{"compound": "W2RhPt", "space_group": "P4/mmm, tetragonal", "method": "DFT (r2SCAN)", "calculated VBM–CBM gap [eV]": 0.00}
{"compound": "Au4Ga3", "space_group": "I4/mmm", "system": "(110) surface, ending in Au4Ga3 over Au4Ga3", "method": "DFT (r2SCAN)", "surface relaxation Δz of the outer Au atoms (relative to the slab center, outward positive) [angstrom]": 0.03}
{"compound": "NaLi2AcAs2", "space_group": "P-3m1, trigonal", "method": "DFT (r2SCAN)", "dNN(Li–As) [angstrom]": 2.70, "dNN(Na–Li) [angstrom]": 2.82, "dNN(Ac–As) [angstrom]": 3.24}
{"compound": "ε-MoO3", "method": "r2SCAN+rVV10 and r2SCAN", "Frohlich constant for electrons": 1.98, "electron-polaron binding energy Eb [meV]": 165, "electron effective mass including polaronic renormalisation [mₑ]": 2.0, "hole Fröhlich coupling constant": 2.53, "hole polaron stabilization energy [meV]": 213, "polaron effective mass mp* (holes) [mₑ]": 3.7}
{"compound": "CsSrAlSe3", "space_group": "Cmcm, orthorhombic", "method": "r2SCAN+rVV10", "hole effective mass along a [mₑ]": 0.40, "hole effective mass along the b axis [mₑ]": 7.8, "m*h,∥c [mₑ]": 8.8}
{"compound": "V2MnOs", "space_group": "Fm-3m, cubic", "method": "DFT (r2SCAN)", "V/N [Å³/atom]": 13.5}
{"compound": "BeZnPb2Sb2As2", "space_group": "P1, triclinic", "method": "optB86b-vdW", "remark": "doubtful: it includes the strain energy of another functional's geometry", "formation energy per atom [eV per atom]": 0.07}
{"compound": "CsLi2Cl2F", "space_group": "Cmcm, orthorhombic", "method": "r2SCAN+rVV10", "Li NQCC (absolute value) [MHz]": 0.112, "max. NQR freq. (Li) [MHz]": 0.057, "electric field gradient (EFG) Vzz at chlorine nuclei [×10²¹ V/m²]": -1.13, "chlorine electric field gradient (EFG) asymmetry parameter": 0.72, "Cl NQCC (absolute value) [MHz]": 2.23, "max. NQR freq. (Cl) [MHz]": 1.21}
{"compound": "RbIn2MoF8", "space_group": "C2/m, monoclinic", "method": "r2SCAN+U", "m*_DOS (electrons) [mₑ]": 3.1, "effective density of states for electrons at T = 300 K [cm⁻³]": 1.4e+20, "ΔE to next CB (same spin) [eV]": 2.16, "absolute energy difference between the majority- and minority-spin conduction band edges [eV]": 0.03, "hole mass [mₑ]": 2.0, "DOS effective mass m*_DOS (holes) [mₑ]": 1.3}
{"compound": "SrPuN2", "space_group": "R-3m, rhombohedral", "method": "DFT (r2SCAN)", "hole eff. mass (ab plane) [mₑ]": 1.9, "m*h,∥c [mₑ]": 0.62}
{"compound": "MgPd8Te2", "space_group": "C2/m, monoclinic", "method": "DFT (r2SCAN)", "ωp [eV]": 3.53, "root mean square (RMS) electron velocity on the Fermi surface [×10⁵ m/s]": 4.61, "resistivity–mean free path product (ρλ) [×10⁻¹⁶ Ω m²]": 19.8, "minimum unscreened plasma frequency [eV]": 2.77, "maximum Drude plasma frequency [eV]": 4.13, "product of bulk resistivity and mean free path (ρ0λ) along the optimal axis [×10⁻¹⁶ Ω m²]": 15.3}
{"compound": "Ga6GeTe10", "space_group": "C2, monoclinic", "method": "r2SCAN+rVV10", "conduction-band effective mass [mₑ]": 0.44}